Computed values

* Ag3SbTe3 (R-3): HSE06 with spin-orbit coupling where it matters, at 300 K density-of-states mass of the holes in HSE06 1.57 mₑ